Computed values

Crystal, Space group, Method, Result
HgBeSe2, R3m, r2SCAN+rVV10, cell volume (hexagonal axes) 269.8 Å³; number of atoms in the cell 12
YInN2, R-3m, PBE, "cell volume (hexagonal axes, 12 atoms) 167.5 Å³"